{"compound": "ordered CdSe0.2S0.8", "space_group": "R3m, #160", "method": "hybrid DFT (HSE06)", "volume of the unit cell (hexagonal axes) [Å³]": 785.1, "number of atoms in the cell": 30}